Crystal & Symmetry & Functional & Result \\
\hline
HfZrSnSe$_{6}$ & P3m1 & PBE+D3(BJ) & unit cell volume 222.8 Å³; number of atoms in the cell 9 \\
ordered In$_{0.2}$Ga$_{0.8}$P$_{0.4}$Sb$_{0.6}$ & I$\bar{4}$m2 & r²SCAN & unit cell volume 527.6 Å³; number of atoms in the cell 20 \\
SrCa$_{2}$O$_{3}$ & P$\bar{3}$m1 & PET-OMat-S (machine-learned potential) & unit cell volume 91.70 Å³; number of atoms in the cell 6 \\
CsSbBr$_{6}$ & R$\bar{3}$ & r²SCAN & unit cell volume (hexagonal axes, 24 atoms) 866.2 Å³ \\
CuMgO2 & Cmme & r²SCAN & unit cell volume 150.7 Å³; number of formula units Z 4 \\
Na$_{3}$Sn & I4/mmm & GGA-PBEsol & unit cell volume 219.2 Å³; number of atoms in the cell 8 \\
SnCdO$_{2}$ & P4/nmm & rev-vdW-DF2 & unit cell volume 131.6 Å³; number of atoms in the cell 8 \\
CsTlInH & Imm2 & r2SCAN+rVV10 & unit cell volume (8 atoms) 225.7 Å³ \\
Li2GeTe3 & Imm2 & r²SCAN & unit cell volume (Z = 2) 364.8 Å³ \\
MgFe$_{2}$SiP & I4mm & SevenNet-l3i5 (machine-learned potential) & unit cell volume 135.9 Å³; number of atoms in the cell 10 \\
TaNbP2 & P4/mmm & PET-OMAD-S (machine-learned potential) & unit cell volume 63.39 Å³; number of formula units Z 1; volume per atom 15.85 Å³ \\
K2HfGeO5 & P4/nmm & r²SCAN & unit cell volume (18 atoms) 284.2 Å³ \\
Ti$_{2}$Al$_{3}$ & P4/m & r²SCAN & unit cell volume (Z = 2) 158.9 Å³ \\
Ta$_{2}$C (tantalum hemicarbide) & Pnma & GGA-PBEsol & unit cell volume (12 atoms) 163.0 Å³ \\
HfB12 & Fm-3m & LAK & unit cell volume 402.7 Å³; number of atoms in the cell 52 \\
BAl$_{4}$Sb$_{5}$ & Cm & AM05 & unit cell volume 538.0 Å³; number of atoms in the cell 20 \\